Calculated properties

DFT-LDA gives TiRu₃Be₈ (No. 156) (compare: mixture) a volume in the local-density approximation of 9.28 A^3/atom and a LDA formation energy of -0.426 eV per atom.
DFT-LDA gives Ni4Sb3Te5 (R3) (compare: mixture) a volume in the local-density approximation of 20.05 A^3/atom and a LDA formation energy of -0.254 eV per atom.